DFT results

At the r2SCAN+rVV10 level, triclinic Sc2Si2Te3S3 (P1) shows a net moment of 0.00 μB/formula unit.
According to r²SCAN, monoclinic Li4VO4F (Cc) has a net moment of 0.00 μB/formula unit.
According to GGA-PBEsol, tetragonal Ta2Ni9Zn (I4/mmm) has a net moment of 0.00 μB/formula unit.
According to r2SCAN+rVV10, orthorhombic MgSnAsP (I2_12_12_1) has a net moment of 0.00 μB/formula unit.
According to r²SCAN, hexagonal Pb6Sn(CO3)7 (P6_3) has a net moment of 0.00 μB/formula unit.
At the revTPSS level, B2 YRh (Pm-3m) shows a net moment of 0.00 μB/formula unit.
At the PBEsol+U level, UNCl (P4/nmm) (remark: other calculations of this phase find no net moment) shows a net moment of 2.00 μB/formula unit.
According to optB86b-vdW, hexagonal VCo7 (P-6m2) (remark: doubtful) has a net moment of 7.51 μB/formula unit.
According to r2SCAN+rVV10, tetragonal KNi2BeAs (I4/mmm) has a net moment of 0.61 μB/formula unit.
At the r2SCAN+rVV10 level, CsRuO3 (P-6m2) shows a net moment of 0.00 μB/formula unit.
According to r²SCAN, trigonal SrAg2Se2 (P-3m1) has a net moment of 0.00 μB/formula unit.
At the GGA-PBEsol level, tetragonal Ba2Ag2FeO2Se2 (I4/mmm) shows a net moment of 0.00 μB/formula unit.
At the r2SCAN+rVV10 level, MgSbTe (P3m1) shows a net moment of 0.00 μB/formula unit.
At the r²SCAN level, orthorhombic Y3Pt (Pnma) shows a net moment of 0.57 μB/formula unit.
At the PBE+U level, orthorhombic Cr2V2O7 (Ima2) (remark: another spin order may be lower) shows a net moment of 8.00 μB/formula unit.
At the r²SCAN level, tetragonal GeMoO5 (P4/n) shows a net moment of 0.00 μB/formula unit.
According to PBEsol+SOC, double perovskite Sr2FeMoO6 (I4/m) has a net moment of 4.00 μB/formula unit.
At the r²SCAN level, trigonal Fe3Co3Ni4 (P3m1) (remark: another spin order may be lower) shows a net moment of 16.75 μB/formula unit.
At the r²SCAN level, orthorhombic HfTiSi (Fmmm) shows a net moment of 0.00 μB/formula unit.
According to LAK, trigonal Ta3Zr2CrN6 (P3m1) (remark: another spin order may be lower) has a net moment of 2.61 μB/formula unit.
According to HSE, monoclinic TiAs2O5 (C2) has a net moment of 0.00 μB/formula unit.
According to r²SCAN, UAu2Si2 (P4/nmm) (remark: not the ground state) has a net moment of 2.77 μB/formula unit.
According to rev-vdW-DF2, orthorhombic Mn4SeTe3 (Pmm2) has a net moment of 0.00 μB/formula unit.
According to HSE, tetragonal CaCo4In6 (I-42m) (remark: other calculations of this phase find no net moment) has a net moment of 6.51 μB/formula unit.